LaVMnP₂ in #119 / r2SCAN (remark: doubtful) / volume of the conventional unit cell: 182.9 Å³ / number of formula units Z: 2 / volume per atom: 18.29 Å³
Cu2MnAl-type Ti₂FeAl / PBEsol / unit-cell volume (16 atoms): 227.8 Å³
WC-type NbN in P-6m2 / PBE / cell volume (2 atoms): 21.86 Å³ / volume per atom: 10.93 Å³
chalcopyrite CuAlSe₂ / PET-OMAD-S (machine-learned potential) / unit-cell volume: 340.7 Å³ / number of atoms in the cell: 16 / volume per atom: 21.29 Å³